DFT results

- HgAs₂ (No. 164): G0W0 from HSE06 with spin-orbit coupling E_inv (G0W0, negative for inverted bands) 1.83 eV, class margin from G₀W₀ quasiparticle energies 1.83 eV